Computed values

MnPd7 (space group Fm-3m, No. 225) | r²SCAN | mean Bader charge on manganese atoms 0.99 e | mean Bader charge on palladium atoms -0.14 e
V5Ni (space group Cmmm, No. 65) | r²SCAN | D_calc 6.79 g/cm3
C27H24FeN2 (space group P1, No. 1) | r²SCAN+rVV10 | E_above_hull 173 meV/atom | energy of cohesion 5.15 eV/atom | D_calc 1.46 g/cm3
BaNiGa4 (space group Pmma, No. 51) | r²SCAN | EFG Vzz (Ba) -6.40 ×10²¹ V/m² | (Vxx − Vyy)/Vzz at the Ba site 0.14 | size of the Ba NMR quadrupolar coupling CQ 36.5 MHz | maximum barium nuclear quadrupole resonance (NQR) frequency 18.3 MHz
Ag6SbAsS6 (space group R3) | r²SCAN | heat capacity per unit mass at constant volume and 298 K 0.316 J g⁻¹ K⁻¹
Zr10Ga6N (space group P-31m, No. 162) | r²SCAN | shear modulus μ 60.9 GPa | modulus of elasticity in tension 157 GPa | transverse contraction ratio 0.28 | D_calc 6.91 g/cm3 | modulus of hydrostatic compression 118 GPa | universal anisotropic index 0.41
GaBP2 (space group P3m1), +0.8% biaxial strain in the (10-10) plane | PBEsol on HSE06 bands + spin-orbit coupling (remark: doubtful) | μe at room temperature (⊥ strained plane) 353.2 cm² V⁻¹ s⁻¹
FeNi2Ir (space group P4/mmm) | r²SCAN + spin-orbit coupling | Fe orbital moment for magnetization along the c axis 0.077 μ_B | Ni orbital moment for magnetization along the c axis 0.051 μ_B | Ir orbital moment for magnetization along the c axis 0.058 μ_B | orbital moment μL of Fe for spins parallel to the a axis 0.059 μ_B | orbital moment μL of Ni for spins parallel to the a axis 0.035 μ_B | orbital moment μL of Ir for spins parallel to the a axis 0.062 μ_B
ordered Mo0.5W0.5Au5 (space group C2/m, No. 12) | r²SCAN | average distance d_avg from W to the 12 nearest atoms 2.889 Å | average distance d_avg from Mo to the 12 nearest atoms 2.912 Å
Sc6NiRu (space group I4/mmm, No. 139), 99Ru Mössbauer parameters | r²SCAN | Ru isomer shift relative to Ru metal 0.11 mm/s | Mössbauer quadrupole coupling of ruthenium -0.17 mm/s | EFG Vzz (Ru) -2.20 ×10²¹ V/m² | (Vxx − Vyy)/Vzz at the Ru site 0.00
chalcopyrite MgSnP2, substitutional antimony impurity at the tin site (Sb(Sn)) | r²SCAN with HSE06 band edges | (+1/0) charge transition level above the VBM 1.51 eV | (+1/0) charge transition level below the CBM 0.59 eV | (0/-1) charge transition level above the VBM 1.93 eV | (0/-1) charge transition level below the CBM 0.16 eV
(130) YIrCd2 surface (space group Cmcm, No. 63) | r²SCAN | specific surface energy 1.1 J/m²
RbPH2 (space group C2/c, No. 15) | r²SCAN | me* 0.55 m₀
delafossite PtCoO2(01-12) deposited on cubic BaZrO3(110) | r²SCAN+rVV10 | shortest interatomic distance across the interface 1.89 Å | interface dipole potential 0.851 eV
NiAs-type BaO (space group P63/mmc), K on Ba's site | r²SCAN with HSE06 band edges | PL FWHM (300 K, electron capture, initial charge 0) 0.48 eV
ordered In0.8Ga0.2P0.2As0.8 (space group R3m, No. 160), +4.5% (0001) biaxial strain, out-of-plane dimension fixed | PET-OMat-S (machine-learned potential) (remark: without LO-TO splitting) | top zone-centre optical mode 302 cm⁻¹